{"formula": "W7Mo", "sg": "C2/m", "xc": "GFN1-xTB (tight binding)", "volume of the conventional unit cell [Å³]": 275.3, "number of formula units Z": 2}
{"formula": "Al3PSb2", "sg": "Imm2", "xc": "DFT (r2SCAN)", "unit cell volume [Å³]": 313.9, "number of atoms in the cell": 12}
{"formula": "RhNi2Cr", "sg": "P4/mmm", "xc": "DFT (r2SCAN)", "conventional cell volume (4 atoms) [Å³]": 47.80}
{"formula": "Cs2BeP2", "sg": "Cmc21", "xc": "DFT (r2SCAN)", "unit cell volume (Z = 4) [Å³]": 579.2}
{"formula": "GeClBr", "sg": "C2/m", "xc": "r2SCAN+rVV10", "cell volume V [Å³]": 347.3, "number of formula units Z": 4}
{"formula": "Ta3Ti3N", "sg": "Fd-3m", "xc": "DFT (r2SCAN)", "volume of the unit cell [Å³]": 1753, "number of formula units Z": 16}
{"formula": "Ga2Ti3B4", "sg": "P-6m2", "xc": "DFT (r2SCAN)", "unit-cell volume [Å³]": 104.0, "number of formula units Z": 1}
{"formula": "Ni3Pd2Co", "sg": "Amm2", "xc": "MACE-MPA-0 (machine-learned potential)", "unit-cell volume [Å³]": 150.9, "number of formula units Z": 2, "volume per atom [Å³]": 12.57}
{"formula": "As2OS2", "sg": "C2/m", "xc": "SevenNet-0+D3(BJ) (machine-learned potential)", "cell volume (Z = 4) [Å³]": 381.3}
{"formula": "silver(II) oxide", "sg": "P42/mmc", "xc": "DFT (r2SCAN)", "unit-cell volume [Å³]": 58.08, "number of atoms in the cell": 4}
{"formula": "AlGaAsSb", "sg": "Pmm2", "xc": "DFT (LDA)", "unit cell volume (4 atoms) [Å³]": 100.4}
{"formula": "MnSrGeO5", "sg": "C2/c", "xc": "r2SCAN+U", "volume of the conventional unit cell (32 atoms) [Å³]": 386.6}
{"formula": "NiPdYBaO5", "sg": "P4mm", "xc": "SOGGA", "volume of the unit cell (9 atoms) [Å³]": 112.5}
{"formula": "TiV6Mo3", "sg": "P21/m", "xc": "DFT (r2SCAN)", "unit cell volume [Å³]": 286.2, "number of atoms in the cell": 20}
{"formula": "thallium vanadium sulfide", "sg": "I-43m", "xc": "DFT (PBE)", "unit cell volume [Å³]": 452.8, "number of formula units Z": 2, "volume per atom [Å³]": 28.30}
{"formula": "yttrium hexaboride", "sg": "Pm-3m", "xc": "DFT (PBE)", "unit cell volume [Å³]": 68.81, "number of formula units Z": 1}